Computed values

Ca3CuSi3 (space group C2/m) by r2SCAN meta-GGA → resistivity times mean free path along worst axis 87.5 ×10⁻¹⁶ Ω m²
La₆ScGe₂S₁₄ (space group P3) by r2SCAN meta-GGA → field gradient Vzz (Sc) 0.97 ×10²¹ V/m², field gradient's asymmetry (Sc) 0.00, quadrupole coupling size (Sc) 5.17 MHz, highest NQR line (Sc) 1.11 MHz
K₃Ca₂UO₆ (space group C2/m) by r2SCAN+U → electrons per atom (filled shells, O 2p) 5.0, band centre from the valence band top (filled shells, O 2p) -2.63 eV
Mg₂PdAu (space group Fm3̄m) by r2SCAN meta-GGA → colour CIELAB (L*) 84, colour CIELAB (a*) 6, colour CIELAB (b*) -2, colour CIELAB (C*) 6
LiRaRhF₆ (space group P312) by r2SCAN meta-GGA → theoretical least direct gap 2.71 eV, theoretical band gap with spin-orbit coupling 2.57 eV
CaMgHg₂Zn₃S₇ (space group Cm), 0.5 GPa by HSE06 hybrid DFT → longest distance from S to its first shell of neighbours 2.695 Å, change in volume -0.816 %
Tl₂PdClBr₃ (space group Amm2) by HSE06 hybrid DFT → volume 35.2 Å³ per atom
KMgPuBr₆ (space group P3̄1c) by r2SCAN+U → field gradient Vzz (K) -0.36 ×10²¹ V/m², field gradient's asymmetry (K) 0.23, quadrupole coupling size (K) 0.519 MHz, highest NQR line (K) 0.262 MHz, field gradient Vzz (Mg) -0.089 ×10²¹ V/m², field gradient's asymmetry (Mg) 0.39
Tl₃In₂Cl₂Br₃ (space group Cm), (001)-plane biaxial strain: +2.4%, cell clamped out of plane by r2SCAN meta-GGA → lowest optical phonon at the zone centre (negative if imaginary) 18.84 cm⁻¹
Na₂CeTeO₆ (space group R3̄) by r2SCAN meta-GGA → formation energy -2.19 eV per atom
SrCu₂O₃ (space group Cmmm) by r2SCAN meta-GGA → bulk modulus 108 GPa
IrSbP (space group P21/c), holes by r2SCAN + SOC (remark: The undoped crystal's own electrons and holes change the coefficient by 10 μV/K or more up to 10¹⁸ per cm³ at 900 K, and the second set's often at heavier doping and lower temperature too. Those values hang on the gap, and on giving electrons and holes the same relaxation time. r2SCAN usually makes a gap too narrow. HSE06 gives these bands a gap of 1.39 eV) → Seebeck coefficient at 300 K (doping 1e+18 per cm³) 508 μV/K, Seebeck coefficient at 300 K (doping 1e+19 per cm³) 318 μV/K, Seebeck coefficient at 300 K (doping 1e+20 per cm³) 163 μV/K, Seebeck coefficient at 300 K (doping 1e+21 per cm³) 49 μV/K
MgBe2S3 (space group Cc) by PET-OMAD-S (machine-learned potential) → formation energy -1.17 eV per atom
NaScGeS₄ (space group C2/m), gap: G0W0, wavelength: 589, thickness: 500 by an independent-particle absorption spectrum (r2SCAN, shifted to G0W0's gap) → theoretical height of the onset of absorption above the band gap 0.09 eV, refractive index at 589 nm 2.25, birefringence at 589 nm 0.212
ZrNiZn₄ (space group Pmma) by r2SCAN meta-GGA → interband ε2 (3 eV) 14, interband ε2 (5 eV) 9.1
Sc₄AsTe₂S (space group P2/m) by r2SCAN meta-GGA → field gradient Vzz (As) 0.55 ×10²¹ V/m², field gradient's asymmetry (As) 0.18, quadrupole coupling size (As) 4.16 MHz, highest NQR line (As) 2.09 MHz, field gradient Vzz (S) 0.79 ×10²¹ V/m², field gradient's asymmetry (S) 0.77
ordered Mg₀.₅Hg₀.₅Se (space group Pmn2₁) by r2SCAN and r2SCAN+rVV10 (remark: signs depend on the cell's orientation) → Pockels coefficient (r13) 10.9 pm/V, Pockels coefficient (r51) 9.90 pm/V, Pockels coefficient (r23) -7.10 pm/V, Pockels coefficient (r42) -5.54 pm/V, Pockels coefficient (r33) 0.27 pm/V
ZrAgAl (space group Cmcm) by r2SCAN meta-GGA → nearest neighbours (Al–Al) 2.59 Å, nearest neighbours (Ag–Al) 2.67 Å, nearest neighbours (Zr–Ag) 2.89 Å
Ti₈GaC₄ (space group I4/m) by r2SCAN meta-GGA → formation energy -0.76 eV per atom
TmAgSe₂ (space group P2₁2₁2₁), Zr_Tm by r2SCAN with HSE06 band edges → zero phonon line (hole capture at charge 0) 1.29 eV, relaxation energy (hole capture at charge 0) 0.24 eV, mean phonon energy (hole capture at charge 0) 21 meV, lower bound on the Huang Rhys factor (hole capture at charge 0) 11.5, classical barrier to nonradiative capture (hole capture at charge 0) 1.15 eV, emission peak if radiative (hole capture at charge 0) 1.05 eV
BaCaZnGa2GeO8 (space group Pc) by r2SCAN meta-GGA → density 4.94 g/cm³, energy above competing phases 26 meV/atom, cohesive energy 5.04 eV/atom
LiHfIrSi (space group F4̄3m) by r2SCAN meta-GGA → electron effective mass 0.50 electron masses
BaTeI (space group C2/m), neutral V_I, 30-atom host supercell, chemical potentials taken from the elemental phases by r2SCAN+SOC (remark: doubtful: it includes the strain energy of another functional's geometry) → formation energy 2.88 eV
Zn₈B₁₂O₂₅ (space group Amm2) by r2SCAN+rVV10 → depth of the self-trapped electron's level 1.78 eV, electron self-trapping energy 0.74 eV, depth of the level of an electron self-trapped on Zn 1.78 eV
RbRhO2 (space group R-3m) by DFT-LDA → lowest optical phonon at the zone centre (negative if imaginary) 110.4 cm⁻¹
MnFeF6 (space group R-3), on the lattice of MnNiF6 by DFT (PBEsol) → density of states within about 0.2 eV of the Fermi level 0.697 states/eV per atom, spin polarisation near the Fermi level -94.87 %, shear modulus (Hill average) 38.02 GPa, Young's modulus (Hill average) 84.16 GPa, elastic constant C11 75.95 GPa, elastic constant C12 -16.04 GPa
MgZnSeS (space group P3m1), Se on S's site by r2SCAN with HSE06 band edges (remark: Its formation energy is below zero at every Fermi level, so either the crystal takes up this defect in bulk, or a competing phase that would limit it isn't listed) → transition level above valence band (+1/0) 0.01 eV, transition level below conduction band (+1/0) 2.85 eV
MnCo₂GaN (space group P4/mmm) by r2SCAN meta-GGA → field gradient Vzz (Mn) -9.12 ×10²¹ V/m², field gradient's asymmetry (Mn) 0.00, quadrupole coupling size (Mn) 72.8 MHz, highest NQR line (Mn) 21.8 MHz, field gradient Vzz (Co) -5.08 ×10²¹ V/m², field gradient's asymmetry (Co) 0.52
YbPdPb (space group P6̄2m) by HSE06 hybrid DFT → theoretical band gap 0.00 eV
RbEuSb (space group P4/nmm) by r2SCAN+rVV10 → magnetisation 0.63 T
rock-salt ZnO (space group Fm-3m) by r2SCAN meta-GGA → band edge's slope at 300 K (valence edge at a fixed lattice) 0.16 meV/K, band edge's zero point shift (valence edge at a fixed lattice) 178 meV, band edge's shift at 300 K (valence edge at a fixed lattice) 196 meV
La₆Si₂BiTe₃ (space group C2/m) by r2SCAN+rVV10 → states at the Fermi level 0.24 per eV per atom